First-principles data

* ordered WVS₂.₅Te₁.₅ in P3m1: PBEsol+DMFT electronic specific heat coefficient 23.940 mJ/(mol K²)
* Ni3Cu2 in R-3m, (10-11) surface, 6.4 Å film: PBEsol+DMFT electronic specific heat coefficient 116.95 mJ/(mol K²)